DFT results

r2SCAN gives Sr6Nb2O11 (P1) (remark: signs depend on the cell's orientation) a second-harmonic coefficient (d31) of 0.18 pm/V, a second-harmonic coefficient (d13) of -0.17 pm/V, a second-harmonic coefficient (d14) of 0.02 pm/V and a second-harmonic coefficient (d33) of 0.00 pm/V.
r2SCAN gives the barium strontium magnesium phosphide BaSrMgP₂ (Cmc2₁) (remark: signs depend on the cell's orientation) a second-harmonic coefficient (d31) of -12.5 pm/V, a second-harmonic coefficient (d32) of -7.36 pm/V and a second-harmonic coefficient (d33) of 1.91 pm/V.
r2SCAN predicts that Al2 Ca1 F2 O8 Sr5 (Fmm2) (remark: signs depend on the cell's orientation) has a second-harmonic coefficient (d33) of 0.12 pm/V, a second-harmonic coefficient (d32) of -0.09 pm/V and a second-harmonic coefficient (d31) of -0.01 pm/V.
r2SCAN predicts that LaTiSbO6 (P312) (remark: signs depend on the cell's orientation) has a second-harmonic coefficient (d22) of 1.45 pm/V.
r2SCAN predicts that O24 P6 Sn3 W1 (R3) (remark: signs depend on the cell's orientation) has a second-harmonic coefficient (d33) of -2.02 pm/V, a second-harmonic coefficient (d22) of 1.79 pm/V, a second-harmonic coefficient (d11) of -1.43 pm/V and a second-harmonic coefficient (d31) of 1.03 pm/V.
r2SCAN predicts that CaBiO3 (R3) (remark: signs depend on the cell's orientation) has a second-harmonic coefficient (d22) of 13.4 pm/V, a second-harmonic coefficient (d33) of -7.79 pm/V, a second-harmonic coefficient (d31) of 6.80 pm/V and a second-harmonic coefficient (d11) of 4.49 pm/V.
r2SCAN predicts that the potassium tin oxide K₂SnO₂ (P2₁2₁2₁) (remark: signs depend on the cell's orientation) has a second-harmonic coefficient (d14) of -2.11 pm/V.
r2SCAN predicts that distrontium zinc disilicate (Sr₂ZnSi₂O₇) (P4̄2₁m) (remark: signs depend on the cell's orientation) has a second-harmonic coefficient (d14) of -0.15 pm/V.
r2SCAN predicts that PZT 60/40 (Pb₅Zr₃Ti₂O₁₅) (Cmm2) (remark: signs depend on the cell's orientation) has a second-harmonic coefficient (d31) of 10.7 pm/V, a second-harmonic coefficient (d32) of 10.3 pm/V and a second-harmonic coefficient (d33) of 0.00 pm/V.
r2SCAN gives Cd1 Cu2 S1 Se3 Si1 (Cm) (remark: signs depend on the cell's orientation) a second-harmonic coefficient (d32) of 34.2 pm/V, a second-harmonic coefficient (d31) of -14.0 pm/V, a second-harmonic coefficient (d33) of 10.9 pm/V, a second-harmonic coefficient (d13) of -2.13 pm/V, a second-harmonic coefficient (d12) of 0.74 pm/V and a second-harmonic coefficient (d11) of -0.33 pm/V.
r2SCAN predicts that Cu1 Nd3 S7 Si1 (P6₃) (remark: signs depend on the cell's orientation) has a second-harmonic coefficient (d33) of 2.06 pm/V and a second-harmonic coefficient (d31) of 0.28 pm/V.
r2SCAN predicts that Au2 Ba1 Ge1 S2 Se2 (C2) (remark: signs depend on the cell's orientation) has a second-harmonic coefficient (d16) of 22.6 pm/V, a second-harmonic coefficient (d23) of -11.9 pm/V, a second-harmonic coefficient (d14) of -9.47 pm/V and a second-harmonic coefficient (d22) of -4.34 pm/V.
r2SCAN gives Ag1 Bi2 Cu1 O2 S2 (P4̄m2) (remark: signs depend on the cell's orientation) a second-harmonic coefficient (d31) of 9.33 pm/V.
r2SCAN predicts that wurtzite aluminum monophosphide (remark: signs depend on the cell's orientation) has a second-harmonic coefficient (d33) of 15.9 pm/V and a second-harmonic coefficient (d31) of -7.06 pm/V.
r2SCAN predicts that TeSe3O (P1) (remark: signs depend on the cell's orientation) has a second-harmonic coefficient (d32) of 11.0 pm/V, a second-harmonic coefficient (d31) of 8.47 pm/V, a second-harmonic coefficient (d12) of -4.24 pm/V and a second-harmonic coefficient (d22) of -1.09 pm/V.
r2SCAN gives Sr₂ZnGe₂O₇ melilite (remark: signs depend on the cell's orientation) a second-harmonic coefficient (d14) of 0.08 pm/V.
r2SCAN gives Cu2CdSiSeS3 (Cm) (remark: signs depend on the cell's orientation) a second-harmonic coefficient (d31) of 13.8 pm/V, a second-harmonic coefficient (d33) of 8.25 pm/V, a second-harmonic coefficient (d11) of 5.37 pm/V, a second-harmonic coefficient (d13) of 3.15 pm/V, a second-harmonic coefficient (d32) of -2.84 pm/V and a second-harmonic coefficient (d12) of 0.67 pm/V.
r2SCAN predicts that In2 Se1 Te2 (I4₁md) (remark: signs depend on the cell's orientation) has a second-harmonic coefficient (d33) of 15.6 pm/V and a second-harmonic coefficient (d31) of -11.1 pm/V.
r2SCAN gives Zr2Ni2AlSb (I-42d) (remark: signs depend on the cell's orientation) a second-harmonic coefficient (d14) of 403 pm/V.
r2SCAN gives Cd1 Ga1 N1 O1 (Pca2₁) (remark: signs depend on the cell's orientation) a second-harmonic coefficient (d33) of -31.1 pm/V, a second-harmonic coefficient (d32) of -8.97 pm/V and a second-harmonic coefficient (d31) of -2.42 pm/V.
r2SCAN predicts that the mercury zinc sulfide HgZnS₂ (Pmn2₁) (remark: signs depend on the cell's orientation) has a second-harmonic coefficient (d32) of -45.6 pm/V, a second-harmonic coefficient (d31) of 36.1 pm/V and a second-harmonic coefficient (d33) of -8.31 pm/V.
r2SCAN gives SrBr₂·6H₂O (P321) (remark: signs depend on the cell's orientation) a second-harmonic coefficient (d11) of 0.35 pm/V.
r2SCAN gives the bismuth indium selenide BiInSe₃ (Cmc2₁) (remark: signs depend on the cell's orientation) a second-harmonic coefficient (d33) of -33.2 pm/V, a second-harmonic coefficient (d32) of -17.2 pm/V and a second-harmonic coefficient (d31) of 3.03 pm/V.
r2SCAN predicts that B1 Be2 F2 O3 Tl1 (R32) (remark: signs depend on the cell's orientation) has a second-harmonic coefficient (d11) of 0.74 pm/V.